Simulation summary

ordered Mg$_{0.5}$Hg$_{0.5}$Se (P3m1) was studied in r2SCAN+rVV10, where its calculated min. direct gap (incl. SOC) equals 0.62 eV.
Within r2SCAN+rVV10, Sn$_{2}$PaCs$_{3}$S$_{6}$ (C2/m) is found to have a calculated min. direct gap (incl. SOC) of 1.24 eV.
Within r2SCAN+rVV10, Sr$_{2}$BaTe$_{3}$ (P$\bar{3}$m1) is found to have a calculated min. direct gap (incl. SOC) of 2.34 eV.
TlCsGeSeS$_{2}$ (C2/m) was studied in r2SCAN+rVV10, where its calculated min. direct gap (incl. SOC) equals 2.28 eV.
Tl2AuBr5 (C2/m) was studied in r2SCAN+rVV10, where its calculated min. direct gap (incl. SOC) equals 1.07 eV.
Within r2SCAN+rVV10, Sr$_{3}$SbI$_{3}$ (Pm$\bar{3}$m) is found to have a calculated min. direct gap (incl. SOC) of 1.39 eV.
BiHgO2Cl (P21/m) was studied in r2SCAN+rVV10, where its calculated min. direct gap (incl. SOC) equals 2.42 eV.
Within r²SCAN, Ca$_{6}$N$_{3}$IBr$_{2}$ (P$\bar{3}$m1) is found to have a calculated min. direct gap (incl. SOC) of 2.80 eV.
SrNa$_{3}$K$_{3}$I$_{8}$ (R$\bar{3}$m) was studied in r2SCAN+rVV10, where its calculated min. direct gap (incl. SOC) equals 4.16 eV.
Within r²SCAN, PbCaGeO$_{5}$ (C2/c) is found to have a calculated min. direct gap (incl. SOC) of 2.16 eV.
Within r²SCAN, BiGaSeO6 (P-31c) is found to have a calculated min. direct gap (incl. SOC) of 2.16 eV.
Within r²SCAN, Hg(HF2)2 (Fddd) is found to have a calculated min. direct gap (incl. SOC) of 3.12 eV.
Bi$_{2}$RbCl$_{7}$ (Cmmm) was studied in r2SCAN+rVV10, where its calculated min. direct gap (incl. SOC) equals 1.72 eV.
BiBrCl$_{2}$ (Cm) was studied in r2SCAN+rVV10, where its calculated min. direct gap (incl. SOC) equals 2.50 eV.
Within r2SCAN+rVV10, Ba2ZnBiP (P21/m) is found to have a calculated min. direct gap (incl. SOC) of 0.44 eV.
When HgI2 (P42/nmc) is measured, the band gap is 2.13 eV (tetragonal, 298 K). Within r2SCAN+rVV10, α-HgI$_{2}$ (P4$_{2}$/nmc) is found to have a calculated min. direct gap (incl. SOC) of 1.17 eV.